## C10H16N4O8P2 (space group P-1, no. 2)
r2SCAN+rVV10 results
average Bader volume of C: 9.6 Å^3
average Bader volume of H: 3.3 Å^3
average Bader volume of P: 2.9 Å^3
average Bader volume of O: 17.6 Å^3
average Bader volume of N: 14.8 Å^3

## CaAuSb (space group P63mc, no. 186), CB electrons
r2SCAN + spin-orbit coupling results
remark: The undoped crystal's own electrons and holes change the coefficient by 10 μV/K or more up to 10¹⁹ per cm³ at 300 K, up to 10²⁰ at 600 K and up to 10²⁰ at 900 K, and the second set's often at heavier doping and lower temperature too. Those values, of which some even have their sign reversed, hang on the overlap, and on giving electrons and holes the same relaxation time. r2SCAN can close a real gap
Seebeck coefficient α for a doping density of 1e+18/cm³ at 300 K: 12 uV/K
Seebeck coefficient α for a doping density of 1e+19/cm³ at 300 K: 5 uV/K
Seebeck coefficient α for a doping density of 1e+20/cm³ at 300 K: -40 uV/K
Seebeck coefficient α for a doping density of 1e+21/cm³ at 300 K: -40 uV/K

## TaCo5 (100) (space group Cmmm, no. 65), 3.6 Å film
r2SCAN+rVV10 results
workfunction: 4.41 eV

## Cd2ZnSe2Te (space group I-4m2, no. 119)
PBEsol results
average electron effective mass: 0.06 m_0

## NiPtRh2O6 (space group R3, no. 146), temperature: 300
r2SCAN+U results
four-phonon contribution to the total scattering rate of heat-carrying phonons at 300 K (BTE, r2SCAN+U): 2.2 %
r2SCAN+U BTE phonon MFP at 50% thermal conductivity accumulation at 300 K: 181.3 nm

## Cu2GaAlTe4 (space group I-4), Ga on Cu's site, site 2a at 0 0 0
r2SCAN+rVV10 with HSE06 band edges results
remark: further charges may be stable
transition level (0/+2) above Ev: 0.70 eV
transition level (0/+2) below Ec: 0.89 eV

## SrMg2H6 (space group P-31m), -2.25% biaxial strain in the (11-20) plane
optPBE-vdW results
lowest zone-centre optic mode frequency (negative when imaginary): 93.72 1/cm

## BiSbTe3 (space group P2/m, no. 10)
r2SCAN + spin-orbit coupling results
remark: The undoped crystal's own electrons and holes change the coefficient by 10 μV/K or more up to 10¹⁹ per cm³ at 300 K, up to 10²⁰ at 600 K and up to 10²⁰ at 900 K, and the second set's often at heavier doping and lower temperature too. Those values hang on the gap, and on giving electrons and holes the same relaxation time. r2SCAN usually makes a gap too narrow. HSE06 gives these bands a gap of 0.12 eV
undoped Seebeck coefficient along the third-best conducting direction at 300 K: 286 uV/K
undoped Seebeck coefficient along the third-best conducting direction at 600 K: 227 uV/K
undoped Seebeck coefficient along the third-best conducting direction at 900 K: 182 uV/K

## BaMnWO6 (11-20) (space group P312, no. 149), 10.2 Å film
PBEsol results
total magnetic moment per atom: 0.33 μB/atom

## Ba3IrO6 (space group P21/c, no. 14)
r2SCAN results
volume: 16.8 Å^3/atom

## NiIrF6 (space group P-31c), (10-10) surface, ending in NiF4 over Ir2F4, from the bulk band edges
HSE06 results
surface ionisation energy: 7.91 eV

## TiPd9In2 (space group P4/mmm)
r2SCAN results
dip position in the reflection spectrum: 430 nm
dip reflectance: 58 %

## CdTe/HgCdTe (68.75% Hg) heterojunction grown on CdTe(001)
HSE06 + spin-orbit coupling results
barrier height for electrons going from the first layer to the second layer: -0.823 eV
barrier height for holes going from the first layer to the second layer: -0.338 eV
calculated Eg(first layer): 1.266 eV
calculated Eg(second layer): 0.105 eV

## LaScO3/BaZrO3 on La0.5Y0.5LuO3(001)
a dielectric-dependent hybrid + spin-orbit coupling results
barrier height for holes going from the first layer to the second layer: 0.379 eV
calculated Eg(first layer): 6.06 eV
calculated Eg(second layer): 5.27 eV

## RhV2S4 (space group C2/m)
r2SCAN results
partial DOS of Rh 4d states at EF per eV and Rh atom: 0.65
partial DOS of V 3d states at EF per eV and V atom: 0.91
partial DOS of S 3p states at EF per eV and S atom: 0.15

## SrCrSnAs2 (space group C2/m)
r2SCAN results
E_f: -0.63 eV per atom

## Rb2KMg2Cl7 (space group I4/mmm)
HSE06 results
calculated energy band gap: 6.18 eV

## Ba6ZnRu2O12 (space group C2/m)
r2SCAN results
highest lattice vibrational frequency: 699 1/cm
average phonon frequency ⟨ω⟩: 269 1/cm
Debye temperature from the first moment of the phonon density of states: 517 K
maximum phonon gap: 19 1/cm
zero-point vibrational energy (ZPVE): 50.1 meV per atom
cv at 298 K: 0.345 kJ/(kg K)

## BiSb3 (space group Pmm2, no. 25)
r2SCAN+rVV10 results
small-sphere absorption in water over the 400–700 nm range: 6.4 μm²/μm³
small-sphere absorption in water over the 700–1350 nm range: 1.6 μm²/μm³

## MoS0.233Te1.767 (space group P63/mmc), random alloy
HSE06 results
calculated energy band gap: 1.26 eV

## La5Co2In (space group Immm, no. 71)
r2SCAN results
ρλ product along the least favorable axis: 28.3 ×10⁻¹⁶ Ω m²

## Sc5GeTe4 (space group I4/m, no. 87)
r2SCAN results
percent expansion of the a axis for 1% volume expansion: 0.36
Δc/c (%) per 1% ΔV/V: 0.28

## YNbSe4 (space group I41/a, no. 88)
AM05 results
remark: doubtful: it includes the strain energy of another functional's geometry
E_f: -0.95 eV per atom

## InBiTe2 (space group R-3m, no. 166)
r2SCAN+D3(BJ) results
E_f: -0.29 eV per atom